Simulation summary

At the r2SCAN+rVV10 level, stannite CdCu2SiTe4 (No. 121) shows a theoretical Eg (direct) of 0.77 eV.